When tetragonal Fe3Ta2Nb (P4/mmm) is calculated with LDA, the total magnetic moment is 2.59 μB per formula unit.
When tetragonal Al5CoCu4 (P4/mmm) is calculated with r2SCAN (remark: another spin order may be lower), the total magnetic moment is 0.82 μB per formula unit.